DFT results

DFT-r2SCAN predicts that DyAgSi (P-62m) has a CIELAB lightness of 74, a redness (a*) of 0.00, a b* value of -2 and a C* of 2.
r2SCAN+rVV10 predicts that TiNb2S6 (C2/m) has a CIELAB lightness of 68, a redness (a*) of -1, a b* value of 20 and a C* of 20.
DFT-r2SCAN gives Hf2Ni6Ga (P-3m1) a CIELAB lightness of 82, a redness (a*) of -1, a b* value of 4 and a C* of 4.
DFT-r2SCAN gives Sc2MgAu2Zn2Al (P-4m2) a CIELAB lightness of 75, a redness (a*) of 5, a b* value of 5 and a C* of 7.
DFT-r2SCAN gives Nb4InC2S (P-6m2) a CIELAB lightness of 74, a redness (a*) of 4, a b* value of -1 and a C* of 4.
DFT-r2SCAN predicts that ThCr2Si2-type ScCo2Si2 has a CIELAB lightness of 71, a redness (a*) of 8, a b* value of 2 and a C* of 8.
DFT-r2SCAN predicts that VMoCoPt (Pmmm) has a CIELAB lightness of 83, a redness (a*) of 0.00, a b* value of 0.00 and a C* of 0.00.
DFT-r2SCAN gives TmCuAl (P-62m) a CIELAB lightness of 78, a redness (a*) of 0.00, a b* value of 0.00 and a C* of 1.
DFT-r2SCAN predicts that ZrCuP (P-6m2) has a CIELAB lightness of 76, a redness (a*) of 1, a b* value of 0.00 and a C* of 1.
DFT-r2SCAN predicts that Cs2TlF6 (Fm-3m) has a CIELAB lightness of 61, a redness (a*) of -36, a b* value of 4 and a C* of 36.
DFT-r2SCAN gives V3MoB4 (Pmm2) a CIELAB lightness of 78, a redness (a*) of 3, a b* value of 7 and a C* of 8.
r2SCAN+rVV10 predicts that Nb2RhTe6 (C2/m) has a CIELAB lightness of 69, a redness (a*) of 1, a b* value of -2 and a C* of 2.